Calculated properties

tetragonal Ca2RhPd3Sn4 (space group P-4m2) by r2SCAN → mean Ca Bader volume 14.9 Å³, mean Rh Bader volume 23.0 Å³, mean Pd Bader volume 24.1 Å³, mean Sn Bader volume 23.4 Å³
cubic RuTe2 (space group Pa-3), Te-site vacancy (VTe), optimal growth conditions for forming the defect by r2SCAN with HSE06 band edges → formation energy (charge +2, Fermi level at VBM) 1.84 eV, formation energy (charge +1, Fermi level at VBM) 2.37 eV, formation energy (charge 0, Fermi level at VBM) 3.07 eV